First-principles data

formula	symmetry	functional	intraband plasma frequency [eV]	root-mean-square Fermi velocity [×10⁵ m/s]	bulk resistivity × electron mean free path [×10⁻¹⁶ Ω m²]	smallest intraband plasma frequency [eV]	plasma frequency along the direction where it is highest [eV]	ρ × λ (best axis) [×10⁻¹⁶ Ω m²]
Sc<sub>2</sub>AuGa	P4/mmm	r²SCAN	4.49	4.89	12.5	4.35	4.75	11.2
Ba<sub>2</sub>Au<sub>3</sub>InGa<sub>4</sub>	P-4m2	r²SCAN	4.45	6.11	16.0	3.34	4.91	12.7
LaPd<sub>6</sub>Ga<sub>4</sub>	P-6m2	r²SCAN	3.85	4.60	16.5	3.51	4.46	12.2
Ba<sub>8</sub>Ag<sub>5</sub>Au	I-4	r²SCAN	1.90	2.24	32.6	1.89	1.90	32.4
YbCuBi	P6<sub>3</sub>/mmc	r²SCAN	2.07	4.13	53.7	1.18	2.40	42.9
Ca<sub>12</sub>P<sub>5</sub>N<sub>2</sub>	C2/m	r2SCAN+rVV10	1.03	1.95	101	0.79	1.23	70.7
Ag5TeSe4	P-1	r²SCAN	1.59	4.47	91.8	0.62	2.51	37.4
La<sub>3</sub>Pd<sub>4</sub>Al<sub>7</sub>	C2/m	r²SCAN	2.84	3.76	24.9	1.94	3.80	15.2